monoclinic C3H12Ga2N2Se7 [#4] by r2SCAN+rVV10 → gallium 4p occupation number per atom 1.3, centroid of the occupied Ga 4p PDOS (E_VBM = 0) -2.98 eV, carbon 2p occupation number per atom 2.9, centroid of the occupied C 2p PDOS (E_VBM = 0) -6.33 eV, selenium 4p occupation number per atom 4.3, centroid of the occupied Se 4p PDOS (E_VBM = 0) -2.19 eV
orthorhombic In4Y3La4 [#71] by DFT-r2SCAN → indium 5s occupation number per atom 1.2, barycentre of the filled part of the In 5s band referenced to the Fermi energy -5.34 eV, indium 5p occupation number per atom 2.3, barycentre of the filled part of the In 5p band referenced to the Fermi energy -1.40 eV
monoclinic CuKSbI6 [#5] by r2SCAN+U+rVV10 → antimony 5p occupation number per atom 2.6, iodine 5p occupation number per atom 5.3, barycentre of the filled part of the I 5p band referenced to the Fermi energy -2.06 eV
rhombohedral Al4Pt2Co [#166] by DFT-r2SCAN → cobalt 3d occupation number per atom 8.0, barycentre of the filled part of the Co 3d band referenced to the Fermi energy -1.90 eV, platinum 5d occupation number per atom 9.0, barycentre of the filled part of the Pt 5d band referenced to the Fermi energy -4.78 eV, aluminum 3p occupation number per atom 2.2, barycentre of the filled part of the Al 3p band referenced to the Fermi energy -4.42 eV
tetragonal AuPd4Ba2Sb3 [#115] by DFT-r2SCAN → antimony 5s occupation number per atom 1.7, barycentre of the filled part of the Sb 5s band referenced to the Fermi energy -9.59 eV, antimony 5p occupation number per atom 3.8, barycentre of the filled part of the Sb 5p band referenced to the Fermi energy -2.98 eV
orthorhombic AgPO3 [#62] by DFT-r2SCAN → silver 4d occupation number per atom 9.9, centroid of the occupied Ag 4d PDOS (E_VBM = 0) -1.85 eV, phosphorus 3p occupation number per atom 1.1, centroid of the occupied P 3p PDOS (E_VBM = 0) -6.75 eV, oxygen 2p occupation number per atom 4.9, centroid of the occupied O 2p PDOS (E_VBM = 0) -4.36 eV
triclinic ICl2 [#1] by r2SCAN+rVV10 → iodine 5p occupation number per atom 4.4, centroid of the occupied I 5p PDOS (E_VBM = 0) -2.48 eV, chlorine 3p occupation number per atom 5.3, centroid of the occupied Cl 3p PDOS (E_VBM = 0) -2.46 eV
monoclinic RhTeS [#14] by DFT-r2SCAN → sulfur 3p occupation number per atom 4.4, barycentre of the filled part of the S 3p band referenced to the Fermi energy -4.81 eV
monoclinic Sr5BaPo6 [#12] by r2SCAN+rVV10 → barium 5p occupation number per atom 6.0, centroid of the occupied Ba 5p PDOS (E_VBM = 0) -12.96 eV, polonium 6p occupation number per atom 5.4, centroid of the occupied Po 6p PDOS (E_VBM = 0) -1.32 eV
tetragonal CuMnLaGe2 [#119] by DFT-r2SCAN → lanthanum 5d occupation number per atom 2.2, barycentre of the filled part of the La 5d band referenced to the Fermi energy -2.73 eV, lanthanum 4f occupation number per atom 0.2, barycentre of the filled part of the La 4f band referenced to the Fermi energy -1.89 eV, manganese 3d occupation number per atom 5.6, barycentre of the filled part of the Mn 3d band referenced to the Fermi energy -3.25 eV
monoclinic In2Ba6O [#14] by DFT-r2SCAN → oxygen 2p occupation number per atom 5.3, barycentre of the filled part of the O 2p band referenced to the Fermi energy -4.04 eV
C13H13BrO4S [P-1] by r2SCAN+rVV10 → carbon 2p occupation number per atom 2.8, centroid of the occupied C 2p PDOS (E_VBM = 0) -5.23 eV, hydrogen 1s occupation number per atom 0.7, centroid of the occupied H 1s PDOS (E_VBM = 0) -5.65 eV, oxygen 2p occupation number per atom 4.5, centroid of the occupied O 2p PDOS (E_VBM = 0) -4.28 eV
rhombohedral NpRh3Tl3S8 [#166] by DFT-r2SCAN → neptunium 5f occupation number per atom 4.0, barycentre of the filled part of the Np 5f band referenced to the Fermi energy -0.81 eV, sulfur 3p occupation number per atom 4.4, barycentre of the filled part of the S 3p band referenced to the Fermi energy -3.38 eV
hexagonal Bi2Zr7 [#189] by DFT-r2SCAN → zirconium 4d occupation number per atom 3.1, barycentre of the filled part of the Zr 4d band referenced to the Fermi energy -1.58 eV, bismuth 6s occupation number per atom 1.6, barycentre of the filled part of the Bi 6s band referenced to the Fermi energy -11.77 eV, bismuth 6p occupation number per atom 3.7, barycentre of the filled part of the Bi 6p band referenced to the Fermi energy -3.53 eV
orthorhombic Co6Fe5Mn [#71] by DFT-r2SCAN → manganese 3d occupation number per atom 5.8, barycentre of the filled part of the Mn 3d band referenced to the Fermi energy -2.38 eV, iron 3d occupation number per atom 6.6, barycentre of the filled part of the Fe 3d band referenced to the Fermi energy -3.39 eV, cobalt 3d occupation number per atom 7.8, barycentre of the filled part of the Co 3d band referenced to the Fermi energy -2.70 eV
tetragonal IrPaLi [#129] by DFT-r2SCAN → protactinium 6d occupation number per atom 3.2, barycentre of the filled part of the Pa 6d band referenced to the Fermi energy -2.99 eV, protactinium 5f occupation number per atom 1.6, barycentre of the filled part of the Pa 5f band referenced to the Fermi energy -1.94 eV, iridium 5d occupation number per atom 7.7, barycentre of the filled part of the Ir 5d band referenced to the Fermi energy -3.49 eV
Ba2ScPd4Sb3 [P-4m2] by DFT-r2SCAN → barium 5p occupation number per atom 6.0, barycentre of the filled part of the Ba 5p band referenced to the Fermi energy -13.51 eV, scandium 3d occupation number per atom 1.7, barycentre of the filled part of the Sc 3d band referenced to the Fermi energy -2.26 eV, palladium 4d occupation number per atom 9.4, barycentre of the filled part of the Pd 4d band referenced to the Fermi energy -3.28 eV
La3Au2Ga9 [Immm] by DFT-r2SCAN → lanthanum 5d occupation number per atom 2.3, barycentre of the filled part of the La 5d band referenced to the Fermi energy -2.62 eV, lanthanum 4f occupation number per atom 0.2, barycentre of the filled part of the La 4f band referenced to the Fermi energy -1.88 eV, gold 5d occupation number per atom 9.5, barycentre of the filled part of the Au 5d band referenced to the Fermi energy -5.22 eV
orthorhombic Pt2NiF11 [#72] by r2SCAN+U+rVV10 → nickel 3d occupation number per atom 8.1, barycentre of the filled part of the Ni 3d band referenced to the Fermi energy -3.49 eV, platinum 5d occupation number per atom 7.2, barycentre of the filled part of the Pt 5d band referenced to the Fermi energy -3.85 eV, fluorine 2p occupation number per atom 5.5, barycentre of the filled part of the F 2p band referenced to the Fermi energy -3.51 eV
monoclinic SiO2 [#15] by DFT-r2SCAN → silicon 3p occupation number per atom 0.9, centroid of the occupied Si 3p PDOS (E_VBM = 0) -4.57 eV, oxygen 2p occupation number per atom 5.2, centroid of the occupied O 2p PDOS (E_VBM = 0) -2.71 eV
Tl2ScNpS4 [P2/m] by r2SCAN+rVV10 → thallium 6s occupation number per atom 1.9, centroid of the occupied Tl 6s PDOS (E_VBM = 0) -5.63 eV, thallium 6p occupation number per atom 0.9, scandium 3d occupation number per atom 1.6, neptunium 6d occupation number per atom 2.0, neptunium 5f occupation number per atom 4.2
YIn2Bi [P4/mmm] by r2SCAN+rVV10 → yttrium 4d occupation number per atom 2.2, barycentre of the filled part of the Y 4d band referenced to the Fermi energy -2.54 eV, indium 5s occupation number per atom 1.3, barycentre of the filled part of the In 5s band referenced to the Fermi energy -5.23 eV, indium 5p occupation number per atom 1.9, barycentre of the filled part of the In 5p band referenced to the Fermi energy -3.24 eV
orthorhombic PbTl3Br5 [#19] by r2SCAN+rVV10 → thallium 6s occupation number per atom 1.9, centroid of the occupied Tl 6s PDOS (E_VBM = 0) -3.39 eV, thallium 6p occupation number per atom 0.9, lead 6s occupation number per atom 2.0, centroid of the occupied Pb 6s PDOS (E_VBM = 0) -6.60 eV, lead 6p occupation number per atom 1.4
tetragonal Ga2AuPdSr [#129] by DFT-r2SCAN → gallium 4p occupation number per atom 2.4, barycentre of the filled part of the Ga 4p band referenced to the Fermi energy -2.89 eV